Simulation summary

Formula & Symmetry & Method & Result \\
\hline
Ta & Fd-3m & DFT-HSE06 & unit-cell volume (24 atoms) 442.0 Å³ \\
Heusler Ni2HfAl & Fm-3m & HSE06+D3 & unit-cell volume (Z = 4) 212.6 Å³ \\
hexagonal Al$_3$Cu$_2$RhZr$_3$ & P$\bar{6}$2m, #189 & DFT-HSE06 & unit-cell volume (Z = 1) 151.5 Å³ \\
ThZr5C2N4 & P21/m & DFT-r2SCAN & unit-cell volume (Z = 2) 318.5 Å³ \\
monoclinic SnIrTe$_4$ & P2/m, #10 & r2SCAN+D3(BJ) & unit-cell volume (Z = 1) 163.1 Å³; volume per atom 27.18 Å³ \\
triclinic Zr$_2$CaLiF$_{11}$ & P1, #1 & DFT-r2SCAN & unit-cell volume 214.8 Å³; number of atoms in the cell 15 \\
rhombohedral NiAl & R$\bar{3}$m, #166 & DFT-PBEsol & unit-cell volume (hexagonal axes) 73.19 Å³; number of atoms in the cell 6 \\
LaCo2Ge2 & I4/mmm & DFT-PBE & unit-cell volume 172.6 Å³; number of formula units Z 2 \\